Simulation summary

compound & functional & remark & Allen-Feldman thermal conductivity at 100 K [W/(m·K)] & Allen-Feldman thermal conductivity at 150 K [W/(m·K)] & Allen-Feldman thermal conductivity at 200 K [W/(m·K)] & Allen-Feldman thermal conductivity at 250 K [W/(m·K)] & Allen-Feldman thermal conductivity at 400 K [W/(m·K)] & Allen-Feldman thermal conductivity at 500 K [W/(m·K)] \\
\hline
GePSe glass (atomic ratio Ge:P:Se = 30:10:60) & r2SCAN+rVV10 & a learned potential made the glass; this method failed its lab check; its conductivities tend to be low & 0.137 & 0.147 & 0.152 & 0.154 & 0.157 & 0.158 \\